Calculations on TiFe3Ga2 in P4/mmm with GGA-PBEsol yield a cell volume (Z = 1) of 72.49 Å³.

With rev-vdW-DF2, we obtain for NbS3-I in P-1 a unit cell volume (16 atoms) of 306.0 Å³.

With r²SCAN, we obtain for AlB2-type ScB2 in P6/mmm a volume of the conventional unit cell (Z = 1) of 30.30 Å³.

With MACE-MPA-0 (machine-learned potential), we obtain for Gd3GaO in Pm-3m (remark: not the ground state) a volume of the unit cell (Z = 1) of 110.2 Å³.